At the r²SCAN level, CoNiGa$_{2}$ (P4/mmm) shows a plasma frequency ω$_{p}$ of 6.19 eV, an RMS Fermi velocity of 7.03 ×10⁵ m/s, a bulk resistivity × electron mean free path of 9.46 ×10⁻¹⁶ Ω m², a smallest intraband plasma frequency of 5.62 eV, a maximum plasma frequency of 6.45 eV and a ρλ product along the best axis of 8.64 ×10⁻¹⁶ Ω m².

At the r²SCAN level, CaRh2Zn2B (P4/mmm) shows a plasma frequency ω$_{p}$ of 4.15 eV, an RMS Fermi velocity of 5.33 ×10⁵ m/s, a bulk resistivity × electron mean free path of 16.1 ×10⁻¹⁶ Ω m², a smallest intraband plasma frequency of 4.05 eV, a maximum plasma frequency of 4.34 eV and a ρλ product along the best axis of 15.2 ×10⁻¹⁶ Ω m².

According to r²SCAN, TmNiAl (P-62m) has a plasma frequency ω$_{p}$ of 4.28 eV, an RMS Fermi velocity of 4.18 ×10⁵ m/s, a bulk resistivity × electron mean free path of 12.1 ×10⁻¹⁶ Ω m², a smallest intraband plasma frequency of 3.51 eV, a maximum plasma frequency of 5.51 eV and a ρλ product along the best axis of 7.63 ×10⁻¹⁶ Ω m².

At the r2SCAN+rVV10 level, Ba2AuAl (R3m) shows a plasma frequency ω$_{p}$ of 2.75 eV, an RMS Fermi velocity of 4.11 ×10⁵ m/s, a bulk resistivity × electron mean free path of 29.2 ×10⁻¹⁶ Ω m², a smallest intraband plasma frequency of 1.95 eV, a maximum plasma frequency of 3.07 eV and a ρλ product along the best axis of 24.2 ×10⁻¹⁶ Ω m².

According to r²SCAN, LiMg$_{3}$Zn (Cmcm) has a plasma frequency ω$_{p}$ of 5.85 eV, an RMS Fermi velocity of 10.2 ×10⁵ m/s, a bulk resistivity × electron mean free path of 15.4 ×10⁻¹⁶ Ω m², a smallest intraband plasma frequency of 5.48 eV, a maximum plasma frequency of 6.04 eV and a ρλ product along the best axis of 14.5 ×10⁻¹⁶ Ω m².

According to r²SCAN, RhPt$_{4}$Cu$_{3}$ (I4/mmm) has a plasma frequency ω$_{p}$ of 4.52 eV, an RMS Fermi velocity of 4.40 ×10⁵ m/s, a bulk resistivity × electron mean free path of 12.7 ×10⁻¹⁶ Ω m², a smallest intraband plasma frequency of 3.46 eV, a maximum plasma frequency of 4.97 eV and a ρλ product along the best axis of 11.1 ×10⁻¹⁶ Ω m².

At the r²SCAN level, ThGe (Fm$\bar{3}$m) shows a plasma frequency ω$_{p}$ of 1.64 eV, an RMS Fermi velocity of 3.56 ×10⁵ m/s and a bulk resistivity × electron mean free path of 70.8 ×10⁻¹⁶ Ω m².

According to r²SCAN, ScZr$_{6}$Zn (Amm2) has a plasma frequency ω$_{p}$ of 2.01 eV, an RMS Fermi velocity of 1.59 ×10⁵ m/s, a bulk resistivity × electron mean free path of 21.0 ×10⁻¹⁶ Ω m², a smallest intraband plasma frequency of 1.84 eV, a maximum plasma frequency of 2.14 eV and a ρλ product along the best axis of 18.2 ×10⁻¹⁶ Ω m².

According to r²SCAN, Cu$_{2}$Au$_{2}$In (C2/m) has a plasma frequency ω$_{p}$ of 8.25 eV, an RMS Fermi velocity of 11.9 ×10⁵ m/s, a bulk resistivity × electron mean free path of 8.92 ×10⁻¹⁶ Ω m², a smallest intraband plasma frequency of 7.99 eV, a maximum plasma frequency of 8.61 eV and a ρλ product along the best axis of 8.37 ×10⁻¹⁶ Ω m².

At the r²SCAN level, TiMnRu$_{2}$ (Fm$\bar{3}$m) shows a plasma frequency ω$_{p}$ of 3.49 eV, an RMS Fermi velocity of 3.04 ×10⁵ m/s and a bulk resistivity × electron mean free path of 13.2 ×10⁻¹⁶ Ω m².

According to r²SCAN, La2Ni2GeSi (P-6m2) has a plasma frequency ω$_{p}$ of 4.17 eV, an RMS Fermi velocity of 3.70 ×10⁵ m/s, a bulk resistivity × electron mean free path of 12.5 ×10⁻¹⁶ Ω m², a smallest intraband plasma frequency of 2.21 eV, a maximum plasma frequency of 4.86 eV and a ρλ product along the best axis of 9.68 ×10⁻¹⁶ Ω m².

At the r²SCAN level, Fe$_{3}$Ni (P4/mmm) shows a plasma frequency ω$_{p}$ of 6.67 eV, an RMS Fermi velocity of 5.63 ×10⁵ m/s, a bulk resistivity × electron mean free path of 7.79 ×10⁻¹⁶ Ω m², a smallest intraband plasma frequency of 6.09 eV, a maximum plasma frequency of 6.94 eV and a ρλ product along the best axis of 6.51 ×10⁻¹⁶ Ω m².

At the r²SCAN level, La$_{2}$PtAu (Amm2) shows a plasma frequency ω$_{p}$ of 4.66 eV, an RMS Fermi velocity of 5.24 ×10⁵ m/s, a bulk resistivity × electron mean free path of 12.4 ×10⁻¹⁶ Ω m², a smallest intraband plasma frequency of 4.33 eV, a maximum plasma frequency of 5.12 eV and a ρλ product along the best axis of 10.6 ×10⁻¹⁶ Ω m².

At the r²SCAN level, Ba2Mg3In4 (Cmce) shows a plasma frequency ω$_{p}$ of 3.29 eV, an RMS Fermi velocity of 4.85 ×10⁵ m/s, a bulk resistivity × electron mean free path of 23.7 ×10⁻¹⁶ Ω m², a smallest intraband plasma frequency of 2.72 eV, a maximum plasma frequency of 3.95 eV and a ρλ product along the best axis of 18.1 ×10⁻¹⁶ Ω m².

At the r²SCAN level, Sc$_{5}$As$_{2}$Se (Pnma) shows a plasma frequency ω$_{p}$ of 1.78 eV, an RMS Fermi velocity of 1.96 ×10⁵ m/s, a bulk resistivity × electron mean free path of 31.6 ×10⁻¹⁶ Ω m², a smallest intraband plasma frequency of 1.36 eV, a maximum plasma frequency of 2.31 eV and a ρλ product along the best axis of 20.3 ×10⁻¹⁶ Ω m².

At the r²SCAN level, Ca$_{2}$AgAu$_{2}$Zn (Ibam) shows a plasma frequency ω$_{p}$ of 4.40 eV, an RMS Fermi velocity of 5.82 ×10⁵ m/s, a bulk resistivity × electron mean free path of 16.6 ×10⁻¹⁶ Ω m², a smallest intraband plasma frequency of 3.10 eV, a maximum plasma frequency of 4.93 eV and a ρλ product along the best axis of 13.3 ×10⁻¹⁶ Ω m².

At the r2SCAN+rVV10 level, Cs$_{2}$NaGeSb$_{2}$ (Ibam) shows a plasma frequency ω$_{p}$ of 1.73 eV, an RMS Fermi velocity of 4.04 ×10⁵ m/s, a bulk resistivity × electron mean free path of 68.5 ×10⁻¹⁶ Ω m², a smallest intraband plasma frequency of 0.31 eV, a maximum plasma frequency of 2.67 eV and a ρλ product along the best axis of 30.3 ×10⁻¹⁶ Ω m².

At the r²SCAN level, Cu$_{2}$GaTeSe$_{2}$ (Cc) shows a plasma frequency ω$_{p}$ of 2.61 eV, an RMS Fermi velocity of 3.65 ×10⁵ m/s, a bulk resistivity × electron mean free path of 28.6 ×10⁻¹⁶ Ω m², a smallest intraband plasma frequency of 2.32 eV, a maximum plasma frequency of 3.05 eV and a ρλ product along the best axis of 20.7 ×10⁻¹⁶ Ω m².

At the r²SCAN level, Mg$_{3}$CoAl$_{3}$Si$_{2}$ (P$\bar{6}$2m) shows a plasma frequency ω$_{p}$ of 4.62 eV, an RMS Fermi velocity of 7.77 ×10⁵ m/s, a bulk resistivity × electron mean free path of 19.1 ×10⁻¹⁶ Ω m², a smallest intraband plasma frequency of 2.79 eV, a maximum plasma frequency of 6.95 eV and a ρλ product along the best axis of 9.22 ×10⁻¹⁶ Ω m².

At the r²SCAN level, AgPd$_{2}$Se$_{3}$ (P$\bar{3}$m1) shows a plasma frequency ω$_{p}$ of 0.59 eV, an RMS Fermi velocity of 2.69 ×10⁵ m/s, a bulk resistivity × electron mean free path of 509 ×10⁻¹⁶ Ω m², a smallest intraband plasma frequency of 0.36 eV, a maximum plasma frequency of 0.68 eV and a ρλ product along the best axis of 421 ×10⁻¹⁶ Ω m².

At the r²SCAN level, BaZn$_{2}$Ga$_{6}$ (P4/mmm) shows a plasma frequency ω$_{p}$ of 7.11 eV, an RMS Fermi velocity of 11.5 ×10⁵ m/s, a bulk resistivity × electron mean free path of 11.9 ×10⁻¹⁶ Ω m², a smallest intraband plasma frequency of 3.29 eV, a maximum plasma frequency of 8.39 eV and a ρλ product along the best axis of 8.78 ×10⁻¹⁶ Ω m².

At the r²SCAN level, SrNi2In (R-3m) shows a plasma frequency ω$_{p}$ of 4.86 eV, an RMS Fermi velocity of 5.40 ×10⁵ m/s, a bulk resistivity × electron mean free path of 11.7 ×10⁻¹⁶ Ω m², a smallest intraband plasma frequency of 2.41 eV, a maximum plasma frequency of 5.70 eV and a ρλ product along the best axis of 8.64 ×10⁻¹⁶ Ω m².

According to r²SCAN, Co$_{3}$Ge (Fm$\bar{3}$m) has a plasma frequency ω$_{p}$ of 6.41 eV, an RMS Fermi velocity of 4.85 ×10⁵ m/s, a bulk resistivity × electron mean free path of 7.80 ×10⁻¹⁶ Ω m² and a transport spin polarization P$_{t}$ of 75 %.

According to r2SCAN+rVV10, Cs$_{3}$As$_{2}$ (C2/c) has a plasma frequency ω$_{p}$ of 0.82 eV, an RMS Fermi velocity of 1.56 ×10⁵ m/s, a bulk resistivity × electron mean free path of 121 ×10⁻¹⁶ Ω m², a smallest intraband plasma frequency of 0.64 eV, a maximum plasma frequency of 1.08 eV and a ρλ product along the best axis of 76.7 ×10⁻¹⁶ Ω m².